{"compound": "zinc-blende ZnSe", "system": "Al-vacancy pair (Al_Zn–Vac_Se)", "method": "HSE06", "metastable trap level E_t − E_v (3+/2+) [eV]": 0.84, "metastable trap depth E_c − E_t (3+/2+) [eV]": 1.58, "metastable trap level E_t − E_v (2+/1+) [eV]": 0.66, "metastable trap depth E_c − E_t (2+/1+) [eV]": 1.75}
{"compound": "In₂GeIBrCl₂", "space_group": "#107", "method": "r²SCAN+rVV10 shifted to the HSE06 gap", "n_∞": 2.57, "clamped-ion dielectric permittivity ε(∞)": 6.60, "refractive index at a wavelength of 589 nm": 2.99, "static electronic birefringence": 0.128, "birefringence at 589 nm": 0.018, "energy at which direct absorption first reaches 1 per micrometre [eV]": 1.93}
{"compound": "MgBeSi2As4", "space_group": "I-4", "system": "holes", "method": "HSE06+SOC", "thermopower at 900 K for a doping level of 1e+18 cm⁻³ [μV/K]": 681, "thermopower at 900 K for a doping level of 1e+19 cm⁻³ [μV/K]": 483, "thermopower at 900 K for a doping level of 1e+20 cm⁻³ [μV/K]": 292, "thermopower at 900 K for a doping level of 1e+21 cm⁻³ [μV/K]": 138}
{"compound": "V₃In", "space_group": "#65", "method": "HSE06", "V/N [Å³ per atom]": 15}
{"compound": "zinc-blende gallium monophosphide", "system": "Na diffusing interstitially, charge state +1", "method": "HSE06", "migration barrier in all three dimensions [eV]": 1.12}
{"compound": "MnAl₂GeO₆", "space_group": "#146", "method": "MACE-MPA-0 (machine-learned potential)", "Voigt–Reuss–Hill shear modulus [GPa]": 91.53, "E_VRH [GPa]": 238.4, "elastic tensor component C11 [GPa]": 366.5, "elastic tensor component C12 [GPa]": 168.1, "elastic tensor component C13 [GPa]": 108.4, "elastic tensor component C33 [GPa]": 322.3}
{"compound": "(11-20) YbHgPb surface", "space_group": "#194", "system": "YbHgPb termination above YbHgPb", "method": "r2SCAN", "WF [eV]": 4.0}
{"compound": "ditin trioxide", "space_group": "#12", "method": "r²SCAN+SOC", "intrinsic S at T = 900 K (DOS scattering model) [μV/K]": -836}
{"compound": "Ba₂CrO₄", "space_group": "#14", "method": "r²SCAN+U", "Pugh's ductility index (B/G)": 2.25, "longitudinal wave velocity [km s⁻¹]": 4.40, "v_t [km s⁻¹]": 2.32, "mean sound speed [km s⁻¹]": 2.60, "θ_D [K]": 300, "lower limit of lattice thermal conductivity [W/mK]": 0.76}
{"compound": "CaRu2P2", "space_group": "I4/mmm", "method": "r2SCAN", "dω_max/dP [cm-1/GPa]": 3.0, "mode Grüneisen parameter of the highest-frequency phonon": 0.66, "minimum mode Grüneisen parameter for frequencies at or above 50 cm-1": 0.64, "K [GPa]": 84}
{"compound": "Y₂MnNi₃P₄", "space_group": "#115", "method": "r2SCAN", "ρ × λ (worst axis) [×10⁻¹⁶ Ω m²]": 48.3}
{"compound": "potassium metaantimonate", "space_group": "#227", "method": "r2SCAN", "⟨q_Bader⟩(K) [e]": 0.85, "⟨q_Bader⟩(Sb) [e]": 3.11, "⟨q_Bader⟩(O) [e]": -1.32}